Calculated properties

Crystal	Space group	System	Functional	Result
D022-TiGa3	-	-	DFT (PBEsol)	basal-plane ρλ 13.81 10⁻¹⁶ Ω m²; ρ × λ parallel to the c axis 15.14 10⁻¹⁶ Ω m²
L12 YIn3	-	biaxially strained by +1% in the (001) plane, cell otherwise fixed	DFT (PBEsol)	basal-plane ρλ 11.47 10⁻¹⁶ Ω m²; ρ × λ parallel to the c axis 10.16 10⁻¹⁶ Ω m²; energy difference ΔE with respect to the unstrained lattice 2.239 meV/atom; average in-plane stress (tensile positive) 1.472 GPa
B2 AuZn	Pm-3m, cubic	[111] axis strained uniaxially by -0.5%	WC	basal-plane ρλ 8.124 10⁻¹⁶ Ω m²; ρ × λ parallel to the c axis 8.011 10⁻¹⁶ Ω m²
kotulskite (PdTe)	P63/mmc	-	r2SCAN meta-GGA	basal-plane ρλ 13.53 10⁻¹⁶ Ω m²; ρ × λ parallel to the c axis 7.156 10⁻¹⁶ Ω m²
trigonal TaVN	P3m1, trigonal	using the TaNbN cell parameters	r2SCAN meta-GGA	basal-plane ρλ 11.10 10⁻¹⁶ Ω m²; ρ × λ parallel to the c axis 11.15 10⁻¹⁶ Ω m²
Al	Fm-3m	+1.5% biaxial strain in the (001) plane, other dimensions held	r2SCAN meta-GGA	basal-plane ρλ 5.223 10⁻¹⁶ Ω m²; ρ × λ parallel to the c axis 5.505 10⁻¹⁶ Ω m²
hexagonal TaC2	P6/mmm, hexagonal	using the TaB2 cell parameters	DFT-LDA	basal-plane ρλ 4.204 10⁻¹⁶ Ω m²; ρ × λ parallel to the c axis 4.586 10⁻¹⁶ Ω m²
Li	Im-3m	-1.5% biaxial strain in the (111) plane	DFT-LDA	basal-plane ρλ 9.231 10⁻¹⁶ Ω m²; ρ × λ parallel to the c axis 9.351 10⁻¹⁶ Ω m²; energy difference ΔE with respect to the unstrained lattice 0.854 meV/atom; average in-plane stress (tensile positive) -0.551 GPa
LiPd	P-6m2	-	DFT (PBE)	basal-plane ρλ 9.059 10⁻¹⁶ Ω m²; ρ × λ parallel to the c axis 34.18 10⁻¹⁶ Ω m²
AlB2-type magnesium diboride	-	[0001] axis strained uniaxially by +1.6%	r2SCAN meta-GGA	basal-plane ρλ 8.538 10⁻¹⁶ Ω m²; ρ × λ parallel to the c axis 12.08 10⁻¹⁶ Ω m²; energy difference ΔE with respect to the unstrained lattice 1.994 meV/atom; σ (uniaxial, tension positive) 4.033 GPa
β-elemental tin	I4_1/amd, tetragonal	ε_biax = +0.8% in the (001) plane	DFT (PBEsol)	basal-plane ρλ 7.841 10⁻¹⁶ Ω m²; ρ × λ parallel to the c axis 9.050 10⁻¹⁶ Ω m²; average in-plane stress (tensile positive) 0.567 GPa
trigonal Hf2TiC2N	P-3m1, trigonal	-	DFT (PBEsol)	basal-plane ρλ 12.41 10⁻¹⁶ Ω m²; ρ × λ parallel to the c axis 25.32 10⁻¹⁶ Ω m²; Voigt-Reuss-Hill Poisson ratio ν_VRH 0.194; longitudinal sound velocity v_l (polycrystalline) 6.954 km s⁻¹; polycrystalline transverse sound velocity 4.286 km s⁻¹; elastic-constant Debye temperature T_D 628.3 K
PtCuAl	P3m1	-	DFT-LDA	basal-plane ρλ 8.281 10⁻¹⁶ Ω m²; ρ × λ parallel to the c axis 7.558 10⁻¹⁶ Ω m²
PtAl	I41/amd	-	DFT (PBEsol)	basal-plane ρλ 12.20 10⁻¹⁶ Ω m²; ρ × λ parallel to the c axis 21.17 10⁻¹⁶ Ω m²
fcc Ir	Fm-3m	+3% biaxial strain in the (001) plane	DFT (PBE)	basal-plane ρλ 3.599 10⁻¹⁶ Ω m²; ρ × λ parallel to the c axis 4.093 10⁻¹⁶ Ω m²
fluorite-type AuIn2	-	ε_biax = +1% in the (111) plane	DFT (PBEsol)	basal-plane ρλ 11.26 10⁻¹⁶ Ω m²; ρ × λ parallel to the c axis 11.69 10⁻¹⁶ Ω m²; average in-plane stress (tensile positive) 0.968 GPa